crystal  symmetry  theory  remark  result
ZrCoSiH  P4/nmm  DFT (r2SCAN)  -  formation energy relative to the convex hull 0.0 meV/atom; E_coh per atom 5.07 eV/atom; total DOS at the Fermi energy 0.34 per eV per atom; Sommerfeld parameter γ from the bare DOS at E_F 3.20 mJ/(mol K²); density 6.49 g cm⁻³
CuNiO2  P63/mmc  r2SCAN+U  -  formation energy relative to the convex hull 123 meV/atom; total DOS at the Fermi energy 0.44 per eV per atom; Sommerfeld parameter γ from the bare DOS at E_F 4.20 mJ/(mol K²); density 6.06 g cm⁻³
HoCuSb2  P4/nmm, No. 129  DFT (r2SCAN)  4f levels left out  formation energy relative to the convex hull 3 meV/atom; total DOS at the Fermi energy 0.30 per eV per atom; Sommerfeld parameter γ from the bare DOS at E_F 2.80 mJ/(mol K²); density 8.71 g cm⁻³; formation enthalpy with spin-orbit coupling -0.681 eV/atom
Li2AgBi  F-43m, No. 216  DFT (r2SCAN)  -  formation energy relative to the convex hull 31 meV/atom; E_coh per atom 2.47 eV/atom; total DOS at the Fermi energy 0.008 per eV per atom; Sommerfeld parameter γ from the bare DOS at E_F 0.076 mJ/(mol K²); density 7.01 g cm⁻³; formation enthalpy with spin-orbit coupling -0.369 eV/atom
LaNiPdAl5  Imm2, No. 44  DFT (r2SCAN)  -  formation energy relative to the convex hull 4 meV/atom; E_coh per atom 4.52 eV/atom; total DOS at the Fermi energy 0.30 per eV per atom; Sommerfeld parameter γ from the bare DOS at E_F 5.76 mJ/(mol K²); density 5.11 g cm⁻³
Rb3CaCe3Se8  R-3m  r2SCAN+rVV10  -  formation energy relative to the convex hull 55 meV/atom; E_coh per atom 4.51 eV/atom; total DOS at the Fermi energy 0.98 per eV per atom; Sommerfeld parameter γ from the bare DOS at E_F 34.6 mJ/(mol K²); density 4.49 g cm⁻³
Ca2LaPtO6  P21/c, No. 14  DFT (r2SCAN)  -  formation energy relative to the convex hull 111 meV/atom; E_coh per atom 5.47 eV/atom; total DOS at the Fermi energy 0.33 per eV per atom; Sommerfeld parameter γ from the bare DOS at E_F 7.8 mJ/(mol K²); density 6.17 g cm⁻³; formation enthalpy with spin-orbit coupling -2.411 eV/atom
Mg2Hf3Zr2  Cmmm  DFT (r2SCAN)  -  formation energy relative to the convex hull 75 meV/atom; E_coh per atom 4.78 eV/atom; total DOS at the Fermi energy 0.84 per eV per atom; Sommerfeld parameter γ from the bare DOS at E_F 13.79 mJ/(mol K²); density 7.80 g cm⁻³; formation enthalpy with spin-orbit coupling 0.055 eV/atom
EuRh2Ge2  I4/mmm, No. 139  DFT (r2SCAN)  -  formation energy relative to the convex hull 0.0 meV/atom; E_coh per atom 5.06 eV/atom; total DOS at the Fermi energy 0.49 per eV per atom; Sommerfeld parameter γ from the bare DOS at E_F 5.75 mJ/(mol K²); density 9.11 g cm⁻³
Ag2Nb3TeS6  Amm2, No. 38  DFT (r2SCAN)  -  formation energy relative to the convex hull 0.0 meV/atom; E_coh per atom 4.72 eV/atom; total DOS at the Fermi energy 0.33 per eV per atom; Sommerfeld parameter γ from the bare DOS at E_F 9.2 mJ/(mol K²); density 5.70 g cm⁻³; formation enthalpy with spin-orbit coupling -0.969 eV/atom
Ca2Zn5Ge3  P-4m2, No. 115  DFT (r2SCAN)  -  formation energy relative to the convex hull 135 meV/atom; E_coh per atom 2.58 eV/atom; total DOS at the Fermi energy 0.33 per eV per atom; Sommerfeld parameter γ from the bare DOS at E_F 7.7 mJ/(mol K²); density 5.38 g cm⁻³
La6GaGe2  Immm, No. 71  DFT (r2SCAN)  -  formation energy relative to the convex hull 65 meV/atom; E_coh per atom 4.41 eV/atom; total DOS at the Fermi energy 0.64 per eV per atom; Sommerfeld parameter γ from the bare DOS at E_F 13.59 mJ/(mol K²); density 6.27 g cm⁻³
SmCuGa3  I4mm, No. 107  DFT (r2SCAN)  -  formation energy relative to the convex hull 0.0 meV/atom; total DOS at the Fermi energy 0.25 per eV per atom; Sommerfeld parameter γ from the bare DOS at E_F 2.90 mJ/(mol K²); density 7.81 g cm⁻³
Zr5Ni  Cm, No. 8  DFT (r2SCAN)  -  formation energy relative to the convex hull 64 meV/atom; E_coh per atom 5.61 eV/atom; total DOS at the Fermi energy 1.20 per eV per atom; Sommerfeld parameter γ from the bare DOS at E_F 16.92 mJ/(mol K²); density 6.75 g cm⁻³
Sc2Ta4C3P3  C2/c, No. 15  DFT (r2SCAN)  -  formation energy relative to the convex hull 96 meV/atom; E_coh per atom 7.06 eV/atom; total DOS at the Fermi energy 0.26 per eV per atom; Sommerfeld parameter γ from the bare DOS at E_F 7.3 mJ/(mol K²); density 9.39 g cm⁻³; formation enthalpy with spin-orbit coupling -0.980 eV/atom
Ca3Co3N5  P-1, No. 2  DFT (r2SCAN)  -  formation energy relative to the convex hull 56 meV/atom; E_coh per atom 4.56 eV/atom; total DOS at the Fermi energy 0.20 per eV per atom; Sommerfeld parameter γ from the bare DOS at E_F 5.2 mJ/(mol K²); density 4.33 g cm⁻³